r2SCAN0 predicts that ThRb2Cl6 [P-3m1] has a magnetic moment of 0.00 μB/formula unit.

DFT (PBE) gives HfYbO3 [Pm-3m] a net magnetic moment per f.u. of 0.00 μB.

DFT (PBE) predicts that EuMgF4 [Cmc21] has a total spin moment of 7.00 μB per formula unit.

r2SCAN+rVV10 predicts that Ag2Li4Na3As3 [Cc] has a net magnetic moment of 0.00 μB/formula unit.

r2SCAN+D4 predicts that Sb2O3 [Fd-3m] has a net magnetic moment of 0.00 μB/formula unit.

r2SCAN+rVV10 gives IrCuTl2Cl6 [R3] a total magnetic moment per formula unit of 0.00 μB.

HSE03 gives NiMg2Br6 [C2/m] (remark: other calculations of this phase find no net moment) a total magnetic moment of 2.00 μB per formula unit.

rVV10 predicts that MoZrTi2Se8 [C2/m] (remark: another spin order may be lower) has a net magnetic moment per f.u. of 1.71 μB.

DFT (r2SCAN) gives HfGeSe [P4/nmm] a total spin moment per formula unit of 0.00 μB.

DFT (PBE) gives InSc2GdO6 [P-3m1] (remark: another spin order may be lower) a total spin moment of 7.0 μB/formula unit.

r2SCAN+rVV10 gives Rb5O2 [C2/m] a total magnetic moment per formula unit of 0.00 μB.

DFT (PBEsol) predicts that 1T-MoS2 has a total spin moment of 0.00 μB/formula unit.

DFT (PBE) gives hexagonal NiSrO3 [P63/mmc] a magnetic moment per formula unit of 0.00 μB.

vdW-DF2 gives Rh2PrSi2 [I4/mmm] (remark: other calculations of this phase find no net moment) a total magnetization of 2.26 μB per formula unit.

rev-vdW-DF2 gives HfMoSn2Se8 [C2/m] (remark: another spin order may be lower) a total magnetization of 0.56 μB per formula unit.

r2SCAN+rVV10 gives Ta2O5 [Cmmm] a total spin moment of 0.00 μB per formula unit.

DFT (r2SCAN) gives Pb2K2Se3 [I213] a total magnetic moment of 0.00 μB/formula unit.

DFT (PBEsol) gives AgAu2Zn [Fm-3m] a total magnetic moment of 0.00 μB per formula unit.

DFT (r2SCAN) predicts that Pt3Ba4Si16P4 [P-43n] has a magnetic moment of 0.00 μB/formula unit.

DFT (r2SCAN) gives BiRb3F6 [R-3] a magnetic moment per formula unit of 0.00 μB.

hybrid DFT (HSE06) predicts that Ta2Sr4O9 [P-3c1] has a total magnetization of 0.00 μB per formula unit.

DFT (PBEsol) predicts that Pd2Ni2Fe7Cu3 [P4mm] (remark: another spin order may be lower) has a total magnetic moment of 20.69 μB/formula unit.

DFT (r2SCAN) predicts that Al2YSi2 [P-3m1] has a magnetic moment of 0.00 μB/formula unit.

DFT (r2SCAN) predicts that InI [Cmcm] has a magnetic moment of 0.00 μB/formula unit.